DFT results

compound; symmetry; case; expt.; theory; remark; electronic heat capacity coefficient γ [mJ/(mol K²)]
CoNiAgAl3; I4/mmm; -; -; PBEsol+DMFT; -; 9.960
Mg3CoAu2; P4/mmm; -; -; PBEsol+DMFT; -; 8.790
NbCoNiAl; F-43m; external pressure of 6 GPa; -; PBEsol+DMFT; -; 17.312
TiMoS3Se; P3m1; -; -; PBEsol+DMFT; -; 3.600
RhSb; P63/mmc; -; -; PBEsol+DMFT; -; 2.316
Ni3Au; I4/mmm; -; -; PBEsol+DMFT; -; 70.40
MnFeS2; P-4m2; -1.5% biaxial strain in the (001) plane, other dimensions held; -; PBEsol+DMFT; not the ground state; 39.796
FeIr7; Fm-3m; -; -; PBEsol+DMFT; not the ground state; 30.344
CrMoNi10; I4/mmm; -; -; PBEsol+DMFT; -; 127.6
Co4Ni5; I4/mmm; -; -; PBEsol+DMFT; -; 212.31
Ni2O3; Ia-3; -; -; PBEsol+DMFT; -; 46.045
TaVN; P-3m1; using the TaNbN cell parameters; -; PBEsol+DMFT; -; 4.629
MoIr5; Cmmm; -; -; PBEsol+DMFT; -; 10.920
PdPS; P213; -; -; PBEsol+DMFT; -; 3.204
HfZr2Au2NiAl3; Amm2; -; -; PBEsol+DMFT; -; 8.100
MnFe3Ni; R3m; -; -; PBEsol+DMFT; -; 36.060
NbRe2S4Se2; P3m1; -; -; PBEsol+DMFT; -; 15.309
TiIr; P4/mmm; -0.8% uniaxial strain along [110]; -; PBEsol+DMFT; -; 5.630
ErNiC2; Amm2; (010) surface plane, d_slab = 4.5 Å; -; PBEsol+DMFT; -; 6.588
Ir3TiAl4; P2/m; using the Ir3CuAl4 cell parameters; -; PBEsol+DMFT; -; 7.432
RuPt5; Amm2; -; -; PBEsol+DMFT; -; 29.706
PtNi; R-3m; +0.5% isotropic strain within the (11-20) plane; unstrained Pt0.5Ni0.5 (alloy, disordered fcc, Fm-3m): Sommerfeld coefficient = 12.81 mJ/(mol K²) (polycrystal, disordered, low-temperature specific heat); PBEsol+DMFT; -; 24.50
Co5Te8; C2/m; -; -; PBEsol+DMFT; -; 26.35
Ti2FeIr2PtAl2; P-4m2; -; -; PBEsol+DMFT; -; 10.648
NiZrGeAs; P4/nmm; -; -; PBEsol+DMFT; -; 7.640
VNi; P4/nmm; -; -; PBEsol+DMFT; -; 4.794
TaRuCoGa; P4/nmm; -; -; PBEsol+DMFT; -; 5.036
V6NiGa; Pm-3; -; -; PBEsol+DMFT; -; 60.128
TaTiCo6; Cmmm; -; -; PBEsol+DMFT; -; 53.080
TiFe4In; F-43m; +2.4% biaxial strain in the (111) plane; -; PBEsol+DMFT; -; 72.96
Mn3Mo; Immm; -0.8% biaxial strain in the (001) plane; -; PBEsol+DMFT; -; 57.00
CsCl-type RuGa; -; -; -; PBEsol+DMFT; -; 5.336